When tetragonal Y2CoGa8 in P4/mmm is calculated with r²SCAN, the cell volume (Z = 1) is 195.0 Å³.
We ran r²SCAN+SOC on TiV2AlC2 in P63/mmc and found that its unit cell volume is 135.9 Å³ and its number of atoms in the cell is 12.